Calculated properties

crystal	space group	system	theory	remark	result
RuBaF₆	R3̄m, #166	-	SevenNet-l3i5 (machine-learned potential)	-	frequency of the lowest Γ-point optical mode (negative values denote imaginary frequencies) 14.94 cm^-1
ZnAlAsS	R3m	-	r2SCAN+SOC	-	900 K thermoelectric power (TEP) without doping -502 uV/K
TlP15	P-1	-	r2SCAN+rVV10	-	average Bader volume of Tl 30.5 Å^3; average Bader volume of P 22.0 Å^3
PrPS4	I41/acd	at 600 K	r2SCAN	-	cubic-to-harmonic force ratio in percent at classical thermal displacements 23; four-phonon scattering as a percentage of all scattering of heat-carrying phonons 12; wave-like tunneling share of κ_L in percent 22
LaSbTe	P4/nmm	-	r2SCAN+rVV10	-	Fermi-level density of states g(E_F) in the presence of SOC 0.23 per eV per atom
Zr₄N₃	C2/m, #12	-	r2SCAN	-	calculated band gap E_g 0.00 eV
HfPu₃Tl₃Te₈	R3̄m, #166	-	r2SCAN+rVV10	-	ΔH_f -1.01 eV/atom
TaV4B6	Cmmm	-	r2SCAN	-	average volume per atom 9.1 Å3/atom
ZnPt₃V₂	P4/mmm, #123	-	HSE06	-	DOS within ~0.2 eV of E_F 0.370 states/eV per atom
InSiCN	P3m1, #156	-	PBEsol	-	elastic modulus C44 72.98 GPa; ν_H 0.259; longitudinal wave velocity of the polycrystalline aggregate 7.377 km s⁻¹; polycrystalline transverse sound velocity 4.209 km s⁻¹; Debye characteristic temperature from elastic data 599.3 K
Cu3Ag	R-3m	-	r2SCAN	-	absorptive part of the interband relative permittivity at 3 eV 6.0; absorptive part of the interband relative permittivity at 5 eV 5.4
AgAsSe₃	Pna2₁, #33	-	r2SCAN+rVV10	-	density ρ 5.14 g/cm3; decomposition energy ΔE_d (compound minus competing phases) 36 meV/atom; cohesive energy per atom 2.95 eV/atom
(011)-oriented Cu₂KBS₃ surface	Pnma, #62	-	r2SCAN+rVV10	-	specific surface energy 0.34 J/m^2
diamond cubic Si	Fd-3m	H on Si's site, in the growth that favours it most	r2SCAN with HSE06 band edges	-	defect formation energy ΔH_D,q (q = +1, E_F = E_V) 3.50 eV; defect formation energy ΔH_D,q (q = 0, E_F = E_V) 3.89 eV; defect formation energy ΔH_D,q (q = -1, E_F = E_V) 4.82 eV; defect formation energy ΔH_D,q (q = -2, E_F = E_V) 6.11 eV; defect formation energy ΔH_D,q (q = -3, E_F = E_V) 7.87 eV
NaYS₂ (101̄4) (R3̄m) on top of SiGe (110) (F4̄3m)	-	-	r2SCAN+rVV10 with HSE06 band edges	-	valence-band edge of NaYS₂ above that of SiGe -2.55 eV; conduction-band edge of NaYS₂ above that of SiGe -0.373 eV
gadolinium fluoride sulfate	Pnma, #62	-	r2SCAN	-	mean combined spin moment of each Gd atom and the polarization it induces 7 Bohr magnetons
Pd₂ScY	P4/mmm, #123	-	r2SCAN	-	absorptive part of the interband relative permittivity at 0.5 eV 16; absorptive part of the interband relative permittivity at 0.75 eV 6.0; absorptive part of the interband relative permittivity at 1 eV 8.8; absorptive part of the interband relative permittivity at 1.25 eV 14; absorptive part of the interband relative permittivity at 1.5 eV 13; absorptive part of the interband relative permittivity at 2 eV 6.6
WC (101̄0) (P6̄m2) grown on CaAgP (101̄0) (P6̄2m)	-	-	r2SCAN+rVV10	this method failed a lab check: work of separation	ideal work of separation 2.43 J/m^2
In2AsP	P-4m2	at 600 K	r2SCAN+rVV10	-	cubic-to-harmonic force ratio in percent at classical thermal displacements 26; four-phonon scattering as a percentage of all scattering of heat-carrying phonons 45; wave-like tunneling share of κ_L in percent 0.00
(010)-oriented PdRb₂O₂ surface	Cmc2₁, #36	5.6 Å film	PBEsol	-	E_vac − E_CBM 0.69 eV
MnSr₂O₄	I4/mmm, #139	-	r2SCAN+DMFT at 600 K	-	magnetic-ion contribution to the states at the poorer edge of the DMFT gap (0 if there is no gap or a wide band sets it) 73 %
(100)-oriented Tl₂MgSiTe₄ surface	I4̄2m, #121	8.3 Å film	TM	-	E_vac − E_VBM 5.50 eV
Zr₂CSb	P6₃/mmc, #194	-	r2SCAN	-	transition temperature T_c calculated with μ* set to 0.10 3.7 K; transition temperature T_c calculated with μ* set to 0.16 1.5 K
Sn₂CdBeAs₄	I4̄, #82	-	r2SCAN+rVV10 and r2SCAN	-	maximum longitudinal piezoelectric coefficient e_33* 0.04 C m⁻²; largest longitudinal piezoelectric modulus d 0.5 pC/N; largest piezoelectric shear constant d 1.9 pC/N; hydrostatic charge coefficient d_h (absolute value) 0.0 pC/N; maximum longitudinal piezoelectric voltage coefficient g_33* 4.0 mV m/N; max. thickness-mode k² 0.0 %